DFT results

Calculations on rhombohedral Nb<sub>2</sub>Ta<sub>2</sub>Hf<sub>3</sub>N<sub>7</sub> (R3m, rhombohedral) with PBE yield a cell volume V (hexagonal axes, 42 atoms) of 468.9 Å³ and a volume per atom of 11.16 Å³.
With r2SCAN0, we obtain for Ag8SiS6 (Pna21) a cell volume V of 1198 Å³, a number of formula units Z of 4 and a volume per atom of 19.96 Å³.
Calculations on NiFe5B16N16S6 (C2) with r2SCAN yield a cell volume V of 1128 Å³, a number of atoms in the cell of 88 and a volume per atom of 12.82 Å³.
Calculations on Cs3In4B4N4 (P-6m2) with r2SCAN+rVV10 yield a cell volume V of 392.6 Å³ and a number of atoms in the cell of 15.
With PET-OMAD-S (machine-learned potential), we obtain for hexagonal NaBC (P6<sub>3</sub>/mmc, hexagonal) a cell volume V (Z = 2) of 56.80 Å³.
With PBEsol, we obtain for tetragonal AlPt<sub>2</sub>Mg (P4/mmm, tetragonal) a cell volume V of 59.47 Å³, a number of atoms in the cell of 4 and a volume per atom of 14.87 Å³.
With PBE+U, we obtain for cubic ordered Fe<sub>2</sub>Al<sub>0.5</sub>Ga<sub>0.5</sub>O<sub>4</sub> (F-43m, cubic) a cell volume V of 594.1 Å³ and a number of atoms in the cell of 56.
Calculations on monoclinic ordered Zr<sub>0.5</sub>Ti<sub>0.5</sub>O<sub>2</sub> (P2/c, monoclinic) with SevenNet-0 (machine-learned potential) yield a cell volume V of 131.4 Å³ and a number of atoms in the cell of 12.